First-principles data

crystal  space group  method  remark  result  experiment
NaCaIr2O6  Pmmn  r2SCAN  the magnetic order is undecided  largest atomic moment 0.49 μB; magnetisation 0.25 T; size of the spin polarisation at Fermi level 28 %; lead of parallel spins over the best other order 0.0 meV per magnetic atom  -
alabandite (manganese sulfide)  -  r2SCAN  -  largest atomic moment 4.30 μB; magnetisation 0.00 T; lead of parallel spins over the best other order -116 meV per magnetic atom  ordered moment 5 μB (α, for Mn, 4.2 K)
SrMn3O4  Cc  r2SCAN+U  -  largest atomic moment 3.99 μB; magnetisation 0.00 T  -
zinc palladium scandium fluoride ZnPdScF7  P-1  r2SCAN+rVV10  -  largest atomic moment 1.40 μB; magnetisation 0.00 T; lead of parallel spins over the best other order -25 meV per magnetic atom  -
intermetallic MnRh  Pm-3m  r2SCAN  the magnetic order is undecided  largest atomic moment 3.71 μB; magnetisation 1.75 T; size of the spin polarisation at Fermi level 67 %; lead of parallel spins over the best other order 2 meV per magnetic atom  MnRh (tetragonal CuAu (L1_0) type, P4/mmm): ordered moment 2.3 μB (for Mn, 77 K, neutron diffraction)
copper mercury tin oxide Cu32Hg15SnO64  I-4  r2SCAN+U  the magnetic order is undecided  largest atomic moment 0.09 μB; magnetisation 0.01 T; size of the spin polarisation at Fermi level 8 %  -
bismuth ruthenium oxide Bi5Ru2O12  C2/m  r2SCAN  -  largest atomic moment 1.24 μB; magnetisation 0.00 T; lead of parallel spins over the best other order -76 meV per magnetic atom  -
cobalt hafnium niobium nitride Co2Hf2NbN5  P21/m  r2SCAN  -  largest atomic moment 1.96 μB; magnetisation 0.00 T; lead of parallel spins over the best other order -38 meV per magnetic atom  -
Fe3 S1 Se2  Pmmn  r2SCAN  -  largest atomic moment 3.01 μB; magnetisation 0.00 T; lead of parallel spins over the best other order -344.3 meV per magnetic atom  -
intermetallic Ru2MnAl  Fm-3m  r2SCAN  -  largest atomic moment 2.97 μB; magnetisation 0.00 T; size of the spin polarisation at Fermi level 0.00 %; lead of parallel spins over the best other order -67 meV per magnetic atom  -
manganese gold fluoride MnAuF3  P4mm  r2SCAN+U  the magnetic order is undecided  largest atomic moment 3.89 μB; magnetisation 0.62 T; size of the spin polarisation at Fermi level 56 %; lead of parallel spins over the best other order 0.0 meV per magnetic atom  -
MgVO3  P-1  r2SCAN+U  -  largest atomic moment 0.75 μB; magnetisation 0.00 T; lead of parallel spins over the best other order -9 meV per magnetic atom  -
intermetallic Li3Mn3Sn2  Pn-3m  r2SCAN  -  largest atomic moment 4.06 μB; magnetisation 0.35 T; size of the spin polarisation at Fermi level 48 %; lead of parallel spins over the best other order -55 meV per magnetic atom  -
cobalt zinc silicide Co2ZnSi  P4/mmm  r2SCAN  -  largest atomic moment 0.60 μB; magnetisation 0.00 T; size of the spin polarisation at Fermi level 0.00 %; lead of parallel spins over the best other order -17 meV per magnetic atom  -
Ba4 Mn4 Mo1 O28 P7  P1  r2SCAN+U  the magnetic order is undecided  largest atomic moment 4.21 μB; magnetisation 0.18 T; lead of parallel spins over the best other order -13 meV per magnetic atom  -
intermetallic FeCoNi3  Cm  r2SCAN  -  largest atomic moment 3.04 μB; magnetisation 1.48 T; size of the spin polarisation at Fermi level 57 %; lead of parallel spins over the best other order 90 meV per magnetic atom  -
Cr4C3N  P-6m2  r2SCAN  the magnetic order is undecided  largest atomic moment 0.07 μB; magnetisation 0.00 T; size of the spin polarisation at Fermi level 0.00 %; lead of parallel spins over the best other order -0.8 meV per magnetic atom  -
intermetallic Nb3Co  Pm-3n  r2SCAN  the magnetic order is undecided  largest atomic moment 1.35 μB; magnetisation 0.00 T; size of the spin polarisation at Fermi level 0.00 %; lead of parallel spins over the best other order 0.0 meV per magnetic atom  -
calcium manganese titanium nitride CaMnTiN3  C2/m  r2SCAN+U  -  largest atomic moment 3.16 μB; magnetisation 0.00 T; lead of parallel spins over the best other order -120 meV per magnetic atom  -
MnGeBO5  Pnma  r2SCAN+U  -  largest atomic moment 3.31 μB; magnetisation 0.00 T; lead of parallel spins over the best other order -45 meV per magnetic atom  -
Cr1 I1 Te1  F-43m  r2SCAN+rVV10  -  largest atomic moment 3.25 μB; magnetisation 0.00 T; lead of parallel spins over the best other order -12 meV per magnetic atom  -
calcium manganese tin oxide CaMn2SnO6  R3  r2SCAN+U  -  largest atomic moment 4.07 μB; magnetisation 0.80 T; lead of parallel spins over the best other order 31 meV per magnetic atom  -
Cu1 Ga1 Mn1 O4 Zn1  I-4  r2SCAN+U  the magnetic order is undecided  largest atomic moment 4.05 μB; lead of parallel spins over the best other order -0.4 meV per magnetic atom  -
dysprosium uranium oxide DyUO4  I41/amd  r2SCAN  4f moments left out  largest atomic moment 0.95 μB; magnetisation 0.15 T; lead of parallel spins over the best other order 5 meV per magnetic atom  -